{"compound": "Mn(SO₄)₂·2H₂O", "space_group": "P-1", "method": "r2SCAN+U+rVV10", "Nv at room temperature [cm^-3]": 5.6e+20, "energy separation to the next valence band of the same spin [eV]": 0.00, "splitting between the highest spin-up and highest spin-down valence states [eV]": 0.07}
{"compound": "C₁₈H₁₆CuNa₂O₁₆", "space_group": "P-1", "method": "r2SCAN+rVV10", "C24 [GPa]": -4.1, "C25 [GPa]": -7.1, "C26 [GPa]": 4.0, "C34 [GPa]": -6.3, "C35 [GPa]": -20.4, "C36 [GPa]": 9.7}
{"compound": "C₈H₇BrO₄", "space_group": "P2₁/c", "method": "r2SCAN+rVV10", "E_above_hull [meV per atom]": 276, "cohesive energy [eV/atom]": 4.91, "density [g/cm³]": 1.98}
{"compound": "Mn₃NiPd₁₂", "space_group": "P4/mmm", "method": "r2SCAN meta-GGA", "mean net atomic charge of Mn from Bader analysis [e]": 0.97, "mean net atomic charge of Ni from Bader analysis [e]": 0.37, "mean net atomic charge of Pd from Bader analysis [e]": -0.27}
{"compound": "YSc₂In", "space_group": "I-4m2", "method": "r2SCAN meta-GGA", "formation energy per atom [eV/atom]": -0.30}
{"compound": "Ni₂Sb₂Se₅", "space_group": "Cm", "method": "r2SCAN+rVV10", "max. atomic moment [Bohr magnetons]": 1.27, "magnetic polarization J [T]": 0.00}
{"compound": "PrZn₂Al₂", "space_group": "I4/mmm", "method": "r2SCAN meta-GGA", "L* value": 79, "CIELAB red-green coordinate a*": 2, "b* coordinate in CIELAB colour space": -3, "C* (CIELAB color)": 4}
{"compound": "Tl3PuCl6", "space_group": "P21/c", "method": "r2SCAN+rVV10 shifted to the HSE06 gap", "n (λ = 589 nm, E nearly ⊥ ab)": 1.85, "589 nm refractive index along an indicatrix axis inclined at 5° to a": 1.87, "index of refraction for b-polarized light (589 nm)": 1.88}
{"compound": "Ag2MgAlS4", "space_group": "I-4", "method": "r2SCAN meta-GGA", "total magnetic moment per atom [μ_B/atom]": 0.12}
{"compound": "NaPaAs₂", "space_group": "R-3m", "method": "r2SCAN+rVV10", "density-of-states mass of conduction electrons [m_0]": 13, "300 K effective density of conduction-band states NC [cm^-3]": 1.2e+21, "spacing of the two lowest CBs [eV]": 0.06, "hole effective mass [m_0]": 1.1, "m*_DOS,h [m_0]": 8.9, "Nv at room temperature [cm^-3]": 6.7e+20}
{"compound": "CuSn₄", "space_group": "P4/mmm", "method": "r2SCAN meta-GGA", "mean net atomic charge of Cu from Bader analysis [e]": -0.24, "mean net atomic charge of Sn from Bader analysis [e]": 0.06}
{"compound": "Ca₂ZnN", "space_group": "Cmcm", "method": "r2SCAN meta-GGA", "atomic volume [Å3/atom]": 20.3}
{"compound": "Nb2Pd3Se8", "space_group": "Pbam", "system": "Ce on Pd's site, site 4g at 0.14 0.28 0", "method": "r2SCAN with HSE06 band edges", "remark": "further charges may be stable", "(+2/+1) thermodynamic transition level above the valence band edge [eV]": 0.23, "(+2/+1) thermodynamic transition level below the conduction band edge [eV]": 0.78, "(+1/0) thermodynamic transition level above the valence band edge [eV]": 0.83, "(+1/0) thermodynamic transition level below the conduction band edge [eV]": 0.17}
{"compound": "MnSbTe", "space_group": "P2₁/c", "method": "r2SCAN+rVV10", "average Bader volume of Mn [Å³]": 14.0, "average Bader volume of Sb [Å³]": 31.3, "average Bader volume of Te [Å³]": 34.3}
{"compound": "AgNpSbS₄", "space_group": "Imma", "method": "r2SCAN+rVV10", "unsigned on-site spin magnetic moment (Np, w/ SOC) [Bohr magnetons]": 2.79}
{"compound": "a-(SnO₂)₀.₇₃(GeO₂)₀.₂₁(ZrO₂)₀.₀₆", "method": "r2SCAN+rVV10", "remark": "a learned potential made the glass", "density [g/cm³]": 5.914, "modulus of elasticity [GPa]": 104.401, "average cation coordination number": 5.608, "mean bond length [Å]": 2.023, "formation energy per atom (E_form) [eV/atom]": -1.823}